r2SCAN+rVV10 predicts that NbVO5 (Cmcm) has a density-of-states mass of the electrons of 1.56 mₑ, an electron mass in the lightest direction of 0.31 mₑ, an electrons' distance to the next band at their edge of 0.03 eV, a density-of-states mass of the holes of 13.95 mₑ, a hole mass in the lightest direction of 1.70 mₑ and a holes' distance to the next band at their edge of 0.02 eV.
r2SCAN gives ZrSeS (P3m1) a density-of-states mass of the electrons of 2.22 mₑ, an electron mass in the lightest direction of 0.53 mₑ, an electron mass in the heaviest direction of 2.26 mₑ, an electrons' distance to the next band at their edge of 2.16 eV, a density-of-states mass of the holes of 1.20 mₑ and a hole mass in the lightest direction of 0.28 mₑ.